Calculated properties

According to PBEsol, CdGe2P4Zn [I-4, tetragonal] has a volume of the unit cell of 334.2 Å³, a number of formula units Z of 2 and a volume per atom of 20.89 Å³.

At the rigid-ion Morse (force field) level, Mg2O7Zn5 [R3m, rhombohedral] shows a volume of the unit cell (hexagonal axes) of 494.8 Å³ and a number of formula units Z of 3.

At the PET-MAD-S 1.6 (machine-learned potential) level, InScZr4 [Cmmm, orthorhombic] shows a volume of the unit cell of 276.5 Å³ and a number of formula units Z of 2.

At the r2SCAN level, Hf9SeW4 [P63/mmc, hexagonal] shows a volume of the unit cell (28 atoms) of 569.0 Å³.